Computed values

Task: estimate the DFT (r2SCAN) result for Bi<sub>2</sub>Ni<sub>4</sub>Ti<sub>3</sub>Sb<sub>2</sub> (space group I-42m).
Answer: highest polar LO phonon frequency 290 cm^-1

Task: estimate the DFT (r2SCAN) result for LiSAF (space group P-31c).
Answer: highest polar LO phonon frequency 709 cm^-1